- alpha-cristobalite silica, +1.5% shear strain between [001] and [110]: HSE06+BSE binding energy E_b of the lowest-energy direct exciton 1.373 eV, index of refraction n at a wavelength of 589 nm accounting for electron-hole attraction 1.565 [measured: unstrained SiO2 (α-cristobalite, P41212): refractive index = 1.484 (at 589.2 nm); unstrained SiO2 (α-quartz, P3121): exciton binding energy = 0.6 eV (single crystal, approximate, absorption edge minus first exciton peak)]
- germanium disulfide (GeS2) (P3121), +1.5% biaxial strain in the (0001) plane: HSE06+BSE binding energy E_b of the lowest-energy direct exciton 0.387 eV, spectral position of the lowest-energy bright exciton 2.633 eV, index of refraction n at a wavelength of 589 nm accounting for electron-hole attraction 2.805 [measured: unstrained GeS2 (amorphous): refractive index = 2.1635 (at 532 nm)]
- AsN3O2Si4 (P1), P1 order with 42% unlike pairs: G0W0+BSE binding energy E_b of the lowest-energy direct exciton 0.718 eV, spectral position of the lowest-energy bright exciton 4.704 eV, index of refraction n at a wavelength of 589 nm accounting for electron-hole attraction 2.144
- cristobalite-type BPO4 (I-4): HSE06+BSE binding energy E_b of the lowest-energy direct exciton 1.356 eV, index of refraction n at a wavelength of 589 nm accounting for electron-hole attraction 1.651 [measured: refractive index = 1.597 (high-cristobalite type, at 589 nm, mean index)]